Calculated properties

r²SCAN gives AuPdSrAs₂ in P4/nmm, No. 129 a computed band gap E_g of 0.00 eV.
TPSSh predicts that AlIn₄P₄As in Imm2, No. 44 has a computed band gap E_g of 1.40 eV.